Calculated properties

r2SCAN meta-GGA run on YIn7Ge7O24(CO4) (P1) finished: volume of the conventional unit cell (Z = 1) = 557.5 Å³, volume per atom = 12.67 Å³
SG4 run on orthorhombic InBiSr₂S₅ (No. 36) finished: volume of the conventional unit cell = 873.3 Å³, number of atoms in the cell = 36
r2SCAN meta-GGA run on cubic Ir₃Ru (No. 221) finished: volume of the conventional unit cell (Z = 1) = 56.28 Å³, volume per atom = 14.07 Å³
MACE-MPA-0 (machine-learned potential) run on RuNi (Pmmn) finished: volume of the conventional unit cell = 50.29 Å³, number of formula units Z = 2, volume per atom = 12.57 Å³
r2SCAN meta-GGA run on monoclinic Hf₃As (No. 15) finished: volume of the conventional unit cell (64 atoms) = 1276 Å³
HISS+SOC run on orthorhombic Zn₃CaSr₂Ba₆ (No. 35) finished: volume of the conventional unit cell (24 atoms) = 1139 Å³
r2SCAN+rVV10 run on orthorhombic PdNbTiZr (No. 35) finished: volume of the conventional unit cell = 141.5 Å³, number of atoms in the cell = 8
DFT (PBEsol) run on rhombohedral Au₃AgO₂ (No. 166) finished: volume of the conventional unit cell (hexagonal axes, 18 atoms) = 309.9 Å³
DFT (PBEsol) run on tetragonal AlScN₂ (No. 123) finished: volume of the conventional unit cell = 39.79 Å³, number of formula units Z = 1
CHGNet 0.3.0 (machine-learned potential) run on WSn2 (P6222) finished: volume of the conventional unit cell (Z = 3) = 183.3 Å³
rigid-ion Morse (force field) run on orthorhombic strontium titanate (No. 74) (remark: doubtful) finished: volume of the conventional unit cell = 241.4 Å³, number of atoms in the cell = 20, volume per atom = 12.07 Å³
r2SCAN meta-GGA run on orthorhombic calcium stannate (No. 74) finished: volume of the conventional unit cell (20 atoms) = 252.0 Å³
r2SCAN meta-GGA run on Ba5Sb2O2 (P4/mmm) finished: volume of the conventional unit cell (9 atoms) = 303.3 Å³
DFT (PBEsol) run on trigonal InGeSbTe₃ (No. 156) finished: volume of the conventional unit cell = 174.5 Å³, number of formula units Z = 1, volume per atom = 29.09 Å³
DFT (PBEsol) run on orthorhombic cesium dihydrogen phosphate (No. 43) finished: volume of the conventional unit cell (64 atoms) = 922.7 Å³
DFT (PBEsol) run on trigonal WHfSi₂C₄ (No. 156) finished: volume of the conventional unit cell (Z = 1) = 97.47 Å³
rev-vdW-DF2 run on tetragonal Hg₂SeTe (No. 115) finished: volume of the conventional unit cell = 135.3 Å³, number of formula units Z = 1
r2SCAN meta-GGA run on orthorhombic Cu₂SrO₄ (No. 69) finished: volume of the conventional unit cell = 389.5 Å³, number of formula units Z = 4
MACE-MPA-0 (machine-learned potential) run on tetragonal PdAu₂ (No. 139) finished: volume of the conventional unit cell = 103.8 Å³, number of formula units Z = 2, volume per atom = 17.30 Å³
r2SCAN+rVV10 run on orthorhombic GaCdSbTe (No. 31) finished: volume of the conventional unit cell (8 atoms) = 250.4 Å³
r2SCAN+rVV10 run on Sr3UO6 (P21/c) finished: volume of the conventional unit cell = 319.4 Å³, number of formula units Z = 2
r2SCANh run on Ga2AlBP4 (Amm2) finished: volume of the conventional unit cell = 287.4 Å³, number of formula units Z = 2
HSE06+D3 run on monoclinic chlorofluoromethane (No. 4) (remark: doubtful: two programs disagree under rVV10) finished: volume of the conventional unit cell (10 atoms) = 139.4 Å³, volume per atom = 13.94 Å³
MACE-MPA-0 (machine-learned potential) run on trigonal ZnCu₂SiO₄ (No. 164) finished: volume of the conventional unit cell = 87.07 Å³, number of atoms in the cell = 8